We ran HSE06 on rhombohedral K2CdZnCl6 in R-3 and found that its computed Eg^dir is 3.74 eV and its computed SOC-corrected band gap is 3.73 eV. When trigonal W2MoSe4Te2 in P3m1 (+1.5% biaxial strain in the (0001) plane) is calculated with HSE06+D3, the unit-cell edge length a is 3.384 angstrom, the unit-cell parameter c is 20.77 angstrom, the crystal density is 8.343 g cm⁻³, the ⟨dNN⟩ is 2.586 angstrom, the shortest Mo nearest-neighbour distance is 2.679 angstrom and the longest Mo bond length in the first coordination shell is 2.679 angstrom. We ran r2SCAN on zinc-blende BeS in F-43m (-2% uniaxial strain along [001]) and found that its lowest Γ-point phonon frequency excluding acoustic modes (imaginary reported as negative) is 561.6 cm-1. When BaCo(PO4)2 in R-3 is calculated with r²SCAN+U, the bulk modulus B0 is 70 GPa. We ran r2SCAN on orthorhombic Mn3CAs in Cmcm and found that its main component Vzz of the EFG tensor at C is -1.16 ×10²¹ V/m², its EFG asymmetry (C) is 0.78, its main component Vzz of the EFG tensor at As is -2.28 ×10²¹ V/m², its EFG asymmetry (As) is 0.48, its magnitude of the As quadrupole coupling constant is 17.1 MHz and its frequency of the uppermost As NQR line is 8.89 MHz. When rhombohedral TiTa3Cr8 in R3m is calculated with r2SCAN, the average Bader volume of Ti is 10.0 Å^3, the average Bader volume of Ta is 15.6 Å^3 and the average Bader volume of Cr is 13.2 Å^3. When GaN with an amorphous Al2Si2O7 overlayer is calculated with r²SCAN with hybrid band edges (remark: a learned potential made the glass), the valence band offset ΔEv (positive if lower in Al2Si2O7) is 1.68 eV. We ran HSE06 on HfFeGa5 in P4/mmm (-2.4% uniaxial strain along [100]) and found that its lowest Γ-point phonon frequency excluding acoustic modes (imaginary reported as negative) is 101.0 cm-1.